formula  symmetry  system  theory  remark  result
ZrNb5C5 (001) surface  #12  outermost layer Nb, subsurface NbC and, on the other side, outermost layer NbC, subsurface NbC and ZrC  r²SCAN  -  surface energy averaged over both terminations 2.65 J/m^2; mean tensile surface stress τ (in-plane average) 1.0 N/m
ordered Cd0.75Hg0.25Se  #26  neutral Hg_i, 32 atoms per supercell  DD-r²SCANH  -  calculated max. energy gap near EF 0.985 eV; calculated E_LUMO − E_HOMO 0.985 eV
HoAuIn  #189  -  r²SCAN  -  PDOS(EF) of holmium 5d orbitals per eV per atom of Ho 0.49; PDOS(EF) of gold 5d orbitals per eV per atom of Au 0.054; PDOS(EF) of indium 5s orbitals per eV per atom of In 0.023; PDOS(EF) of indium 5p orbitals per eV per atom of In 0.26
PdSe2/HfSe2 heterobilayer  -  -  r²SCAN+rVV10 with HSE06 band edges  -  conduction band offset of PdSe2 with respect to HfSe2 1.011 eV
GaAl3As3Sb  #156  under biaxial strain of +2.4% in the (0001) plane  GFN1-xTB (tight binding)  -  V/N 24.0 Å3/atom
silver nitrate (AgNO3)  #167  +1.5% [0001]/[11-20] shear strain  r²SCANh  -  calculated direct band gap 3.062 eV
Cs4V2O3(SO4)4  #2  -  r²SCAN  -  heat of formation -2.00 eV atom⁻¹
Ta5Ga3B  #193  -  r²SCAN  -  Ta 5d PDOS per atom integrated over occupied states 4.0; normalized first moment of the occupied Ta 5d projected density of states about EF -2.52 eV; Ga 4s PDOS per atom integrated over occupied states 1.0; normalized first moment of the occupied Ga 4s projected density of states about EF -7.23 eV; Ga 4p PDOS per atom integrated over occupied states 2.4; normalized first moment of the occupied Ga 4p projected density of states about EF -3.08 eV
BeSnN2  #122  at a temperature of 300 K  r²SCAN  -  third-order anharmonic force in classically sampled thermal configurations as a percent of the harmonic force 14; four-phonon scattering as a percentage of all scattering of heat-carrying phonons 2; percentage contribution of tunneling to thermal conductivity 1
PbCo2(HPO3)3  #8  -  r²SCAN+U shifted to the HSE06 gap  -  energy at which direct absorption first reaches 1 per micrometre 5.31 eV; calculated E_onset − Eg 0.79 eV; energy at which direct absorption first reaches 10 per micrometre 6.59 eV; direct-transition absorption coefficient α(589 nm) 0.00 per μm; limiting efficiency of a 0.5-micrometre-thick solar cell based on the direct absorption spectrum 0.0 %
SrMg2Cu2Ge2  #166  -  r²SCAN  -  optical reflectivity R at 450 nm 46 %; optical reflectivity R at 550 nm 45 %; optical reflectivity R at 633 nm 44 %; optical reflectivity R at 650 nm 43 %
Ba2TiSnO6  #225  neutral V_Ba, 30-atom cell, chemical potentials of the pure elements  PBEsol  -  ΔEf 9.19 eV
MgAgGa6  #65  -  r²SCAN  -  ρλ along the worst axis 8.79 ×10⁻¹⁶ Ω m²
C5H5N2NaO4  #2  -  r²SCAN+rVV10  -  electron effective mass m* (in-plane) 5.6 mₑ; electron DOS effective mass 8.8 mₑ; effective density of states for electrons at T = 300 K 6.6e+20 cm^-3; gap to the next-higher conduction band 0.02 eV; hole effective mass 4.7 mₑ; effective hole mass in the layer plane 4.7 mₑ
K2SrNpS4  #10  -  HSE06  -  calculated band gap 2.29 eV
K3ScU2S6  #12  -  r²SCAN+rVV10  -  shortest Sc–S bond length 2.66 Å; shortest U–S bond length 2.80 Å; shortest K–S bond length 3.13 Å
ZnInAlS4  #82  under biaxial strain of -3% in the (100) plane  HSE06  -  V/N 22.3 Å3/atom
C3H3InO6  P63  N on O's site, site 6c at 0.02 0.58 0.76, in equilibrium with the phases into which the crystal would decompose  r²SCAN+rVV10 with HSE06 band edges  -  formation energy (EF = Eg/2) 2.38 eV
hafnium silicate (HfSiO4)  #141  Al_Si–Y_Hf pair  HSE06  the host may rearrange around Al_Si–Y_Hf(+1)  metastable trap level Et − Ev (1+/0) 0.50 eV; metastable trap depth Ec − Et (1+/0) 6.74 eV
Co8N  #225  -  r²SCAN  -  wavenumber of the lowest-lying optical phonon at the Brillouin zone centre (negative if imaginary) 104.2 cm^-1
lithiowodginite (LiTa3O8)  -  neutral V_Ta, 8f site at (0.24, 0.09, 0.75), Ta-rich conditions  r²SCAN  -  unrelaxed formation energy E_f 19.83 eV; Δμ_tot 1 Bohr magnetons
V2WRh  #123  -  PBEsol  -  elastic tensor component C33 397.1 GPa; elastic tensor component C44 96.74 GPa; ν (Hill average) 0.336; longitudinal wave velocity of the polycrystalline aggregate 5.689 km/s; transverse acoustic velocity vT in polycrystalline form 2.828 km/s; Debye temperature (elastic) 394.1 K
Ca2HfNbAs4  #10  -  r²SCAN  -  Hf 5d PDOS per atom integrated over occupied states 2.9; Nb 4d PDOS per atom integrated over occupied states 4.0; normalized first moment of the occupied Nb 4d projected density of states about EF -2.97 eV; As 4s PDOS per atom integrated over occupied states 1.6; normalized first moment of the occupied As 4s projected density of states about EF -11.02 eV; As 4p PDOS per atom integrated over occupied states 4.2
silver zinc phosphate (AgZnPO4)  #82  -  r²SCAN  -  wavenumber of the lowest-lying optical phonon at the Brillouin zone centre (negative if imaginary) 58.49 cm^-1; mean κ_lat (T = 300 K) 1.131 W/(m·K); phonon thermal conductivity perpendicular to the c-axis at 300 K 1.208 W/(m·K); κph ∥ c at 300 K 0.977 W/(m·K); directionally averaged lattice thermal conductivity at 300 K without isotope scattering 1.132 W/(m·K)
ruthenium dinitride (RuN2)  #58  -  r²SCAN  -  DOS within ~0.4 eV of EF 0.437 states/eV per atom
KAg2VO4  #121  neutral vanadium antisite on the Ag site, 32-atom cell, chemical potentials of the pure elements  r²SCAN  -  ΔEf -1.50 eV
MgAu14Sn  #38  -  r²SCAN  -  shortest Mg–Au bond length 2.88 Å; dNN(Au–Au) 2.89 Å; shortest Au–Sn bond length 2.90 Å
GaAl2P3  #156  temperature: 300  r²SCAN+rVV10  -  κL along c at 300 K (r2SCAN-BTE) 37.64 W/(m·K); relative increase in κph at T = 300 K with all elements monoisotopic (r²SCAN including dispersion forces) 2.35 %
LiBa5GaN3F5  #62  -  r²SCAN  -  Ga quadrupolar coupling constant CQ (absolute value) 83.1 MHz; maximum gallium nuclear quadrupole resonance (NQR) frequency 41.6 MHz
LaIn2Pb  #123  -  r²SCAN  -  ε2 at 3 eV excluding the intraband (Drude) term 10; ε2 at 5 eV excluding the intraband (Drude) term 7.1
MgNiN  #123  -  MACE-MPA-0 (machine-learned potential)  -  Voigt–Reuss–Hill shear modulus 56.82 GPa; aggregate Young's modulus Y (VRH) 147.3 GPa; elastic tensor component C11 167.4 GPa; elastic tensor component C12 43.86 GPa; elastic tensor component C13 66.98 GPa; elastic tensor component C33 551.9 GPa
RbLi2InBr6  #148  -  r²SCAN+rVV10  -  mn* parallel to the (001) plane 0.88 mₑ; electron effective mass me* along the c direction 1.1 mₑ